[DFT-r2SCAN] Sr4PdCu3 [Pmm2, no. 25]: formation energy relative to the convex hull = 26 meV/atom, cohesive energy = 3.06 eV per atom, electronic density of states at the Fermi level N(EF) = 0.45 per eV per atom, band-structure Sommerfeld coefficient γ_band = 8.48 mJ/(mol K²), mass density = 4.79 g cm⁻³
[DFT-r2SCAN] Ta4Ga2C [Pbam, no. 55]: formation energy relative to the convex hull = 120 meV/atom, cohesive energy = 6.83 eV per atom, electronic density of states at the Fermi level N(EF) = 0.37 per eV per atom, band-structure Sommerfeld coefficient γ_band = 6.16 mJ/(mol K²), mass density = 13.21 g cm⁻³, DFT+SOC formation energy = -0.392 eV per atom